- Sc2ZrNi2 [C2/m]: r2SCAN meta-GGA total magnetic moment 0.39 μB per formula unit
- RhSb3 [Im-3]: DFT (PBE) net moment per formula unit 0.00 μB
- Cu2FeF6 [P-1]: r²SCAN+U total spin moment 1.00 μB/formula unit
- TiVO3 [Pm-3m]: AM05+U+SOC (remark: not the ground state) magnetic moment 3.00 μB/formula unit
- FeAl [Imma]: r²SCAN+rVV10 (remark: other calculations of this phase find no net moment) total magnetic moment 2.18 μB per formula unit
- Pb2TiCrO6 [P4/mmm]: DFT (PBEsol) (remark: another spin order may be lower) total spin moment 2.00 μB/formula unit
- LaRu2Al2B [P4/mmm]: r2SCAN meta-GGA magnetic moment 0.00 μB/formula unit
- Fe2Pt3Ni4 [C2/m]: HSE12 (remark: doubtful: the cell isn't fully relaxed; another spin order may be lower) magnetic moment 12.12 μB/formula unit